{"formula": "K₂NaVF₆", "sg": "R3̄m", "xc": "r2SCAN+U", "in-plane electron effective mass m*ab [m₀]": 30}